Calculated properties

r²SCAN predicts that MgWO4 (space group P2/c) has an energy above hull of 51 meV/atom, a cohesive energy of 6.11 eV/atom, a density of 6.19 g/cm³ and a formation energy with spin-orbit coupling of -2.594 eV/atom. Experiment gives it a density of 6.89 g/cm³ and a formation enthalpy of -345.2 kcal/mol (298 K).
r²SCAN predicts that AcZn$_2$PN$_4$ (space group I$\bar{4}$2m) has an energy above hull of 0.0 meV/atom, a cohesive energy of 4.44 eV/atom, a density of 7.40 g/cm³ and a formation energy with spin-orbit coupling of -0.811 eV/atom.
r²SCAN+rVV10 predicts that Cu$_2$HfCl$_6$ (space group C2/c) has an energy above hull of 61 meV/atom, a cohesive energy of 3.96 eV/atom, a density of 3.89 g/cm³ and a formation energy with spin-orbit coupling of -1.424 eV/atom.
r²SCAN gives TlCuF$_3$ (space group I4/mcm) an energy above hull of 0.0 meV/atom, a cohesive energy of 3.63 eV/atom, a density of 7.50 g/cm³ and a formation energy with spin-orbit coupling of -1.871 eV/atom.
r²SCAN predicts that Pb3O4 (space group P42/mbc) has an energy above hull of 0.0 meV/atom, a cohesive energy of 4.00 eV/atom, a density of 8.67 g/cm³ and a formation energy with spin-orbit coupling of -1.059 eV/atom. When it is measured, the cohesive energy is 3.3927 eV per atom (tetragonal, 0 K), the density is 8.73 g/cm³ (red lead pigment) and the formation enthalpy is -171.7 kcal/mol (red lead, 298 K).
r²SCAN predicts that CaWON$_2$ (space group Pmc2$_1$) has an energy above hull of 0.0 meV/atom, a cohesive energy of 6.06 eV/atom, a density of 6.93 g/cm³ and a formation energy with spin-orbit coupling of -1.558 eV/atom.
r²SCAN+rVV10 predicts that RbBaPaSe$_4$ (space group I4mm) has an energy above hull of 45 meV/atom, a cohesive energy of 4.75 eV/atom, a density of 5.19 g/cm³ and a formation energy with spin-orbit coupling of -1.802 eV/atom.
r²SCAN predicts that CsCuBe2F8 (space group R-3) has an energy above hull of 17 meV/atom, a cohesive energy of 4.44 eV/atom and a density of 3.55 g/cm³.